Simulation summary

With r2SCAN, we obtain for CLa$_{3}$O$_{2}$ [Fddd] a lanthanum 5d density of states at the Fermi energy per eV per lanthanum atom of 0.37, a lanthanum 4f density of states at the Fermi energy per eV per lanthanum atom of 0.056, a carbon 2p density of states at the Fermi energy per eV per carbon atom of 0.082 and an oxygen 2p density of states at the Fermi energy per eV per oxygen atom of 0.030.

Calculations on Mo$_{3}$Si$_{4}$U$_{2}$ [P2$_{1}$/c] with r2SCAN yield a uranium 6d density of states at the Fermi energy per eV per uranium atom of 0.21, a uranium 5f density of states at the Fermi energy per eV per uranium atom of 1.40, a molybdenum 4d density of states at the Fermi energy per eV per molybdenum atom of 0.66 and a silicon 3p density of states at the Fermi energy per eV per silicon atom of 0.079.